First-principles data

compound & theory & remark & result \\
\hline
amorphous GeS (atomic ratio Ge:S = 41:59) & r2SCAN+rVV10 & a learned potential made the glass & harmonic specific heat at 100 K 0.275 J/g·K; harmonic specific heat at 150 K 0.360 J/g·K; harmonic specific heat at 200 K 0.410 J/g·K; harmonic specific heat at 250 K 0.441 J/g·K; harmonic specific heat at 300 K 0.460 J/g·K; harmonic specific heat at 400 K 0.481 J/g·K \\
amorphous La19.4Ti12.1Si5.1O63.4 & r2SCAN+rVV10 & a learned potential made the glass & harmonic specific heat at 500 K 0.501 J/g·K; harmonic specific heat at 600 K 0.517 J/g·K \\
amorphous Hf21.9Y12.4Si3.4O48.6N13.7 & r2SCAN+rVV10 & a learned potential made the glass & harmonic specific heat at 100 K 0.133 J/g·K; harmonic specific heat at 150 K 0.197 J/g·K; harmonic specific heat at 200 K 0.246 J/g·K; harmonic specific heat at 250 K 0.283 J/g·K; harmonic specific heat at 300 K 0.310 J/g·K; harmonic specific heat at 400 K 0.345 J/g·K \\
amorphous GeTeSe (atomic ratio Ge:Te:Se = 26:18:56) & r2SCAN+rVV10 & a learned potential made the glass & harmonic specific heat at 100 K 0.203 J/g·K; harmonic specific heat at 150 K 0.240 J/g·K; harmonic specific heat at 200 K 0.259 J/g·K; harmonic specific heat at 250 K 0.269 J/g·K; harmonic specific heat at 300 K 0.275 J/g·K; harmonic specific heat at 400 K 0.281 J/g·K \\
amorphous SiCOH (atomic ratio Si:C:O:H = 24:52:5:19, mass density 2.405 g cm⁻³) & r2SCAN+rVV10 & a learned potential made the glass & harmonic specific heat at 500 K 1.18 J/g·K; harmonic specific heat at 600 K 1.30 J/g·K \\
amorphous Si20.1La12.9Al2.9O64 & r2SCAN+rVV10 & a learned potential made the glass & harmonic specific heat at 500 K 0.601 J/g·K; harmonic specific heat at 600 K 0.631 J/g·K \\
amorphous CoMoGaB (atomic ratio Co:Mo:Ga:B = 75:8:5:12) & r²SCAN & a learned potential made the glass; some cells are partly ordered & harmonic specific heat at 100 K 0.221 J/g·K; harmonic specific heat at 150 K 0.302 J/g·K; harmonic specific heat at 200 K 0.348 J/g·K; harmonic specific heat at 250 K 0.375 J/g·K; harmonic specific heat at 300 K 0.392 J/g·K; harmonic specific heat at 400 K 0.411 J/g·K \\
amorphous In39Zn32Sn29 oxide & r2SCAN+rVV10 & a learned potential made the glass & harmonic specific heat at 500 K 0.454 J/g·K; harmonic specific heat at 600 K 0.467 J/g·K \\
amorphous Si29.8Sr5.3O64.9 & r2SCAN+rVV10 & a learned potential made the glass & harmonic specific heat at 500 K 0.849 J/g·K; harmonic specific heat at 600 K 0.902 J/g·K \\
amorphous Sn27.2Mg6.5Ga2.2O64.2 & r2SCAN+rVV10 & a learned potential made the glass & harmonic specific heat at 500 K 0.486 J/g·K; harmonic specific heat at 600 K 0.503 J/g·K \\
amorphous cobalt-zirconium-iron-boron (56 at.% Co, 17 at.% Zr, 12 at.% Fe and 15 at.% B) & r²SCAN & a learned potential made the glass & harmonic specific heat at 100 K 0.221 J/g·K; harmonic specific heat at 150 K 0.299 J/g·K; harmonic specific heat at 200 K 0.344 J/g·K; harmonic specific heat at 250 K 0.371 J/g·K; harmonic specific heat at 300 K 0.388 J/g·K; harmonic specific heat at 400 K 0.408 J/g·K \\
amorphous Hf21Sc9.7Si6.9Al2.8O29.8N29.8 & r2SCAN+rVV10 & a learned potential made the glass & harmonic specific heat at 500 K 0.404 J/g·K; harmonic specific heat at 600 K 0.421 J/g·K \\
amorphous CoTa (atomic ratio Co:Ta = 82:18) & r²SCAN & a learned potential made the glass; some cells are partly ordered & harmonic specific heat at 100 K 0.180 J/g·K; harmonic specific heat at 150 K 0.235 J/g·K; harmonic specific heat at 200 K 0.263 J/g·K; harmonic specific heat at 250 K 0.278 J/g·K; harmonic specific heat at 300 K 0.287 J/g·K; harmonic specific heat at 400 K 0.296 J/g·K \\
amorphous Co79P21 & r²SCAN & a learned potential made the glass & harmonic specific heat at 500 K 0.452 J/g·K; harmonic specific heat at 600 K 0.457 J/g·K \\
amorphous Si:H (65 at.% Si and 35 at.% H, mass density 2.146 g cm⁻³) & r2SCAN+rVV10 & a learned potential made the glass & harmonic specific heat at 100 K 0.320 J/g·K; harmonic specific heat at 150 K 0.497 J/g·K; harmonic specific heat at 200 K 0.648 J/g·K; harmonic specific heat at 250 K 0.767 J/g·K; harmonic specific heat at 300 K 0.856 J/g·K; harmonic specific heat at 400 K 0.975 J/g·K \\
amorphous Si26.8Zr9.3B2.7O30.6N30.6 & r2SCAN+rVV10 & a learned potential made the glass & harmonic specific heat at 100 K 0.189 J/g·K; harmonic specific heat at 150 K 0.313 J/g·K; harmonic specific heat at 200 K 0.422 J/g·K; harmonic specific heat at 250 K 0.515 J/g·K; harmonic specific heat at 300 K 0.591 J/g·K; harmonic specific heat at 400 K 0.704 J/g·K \\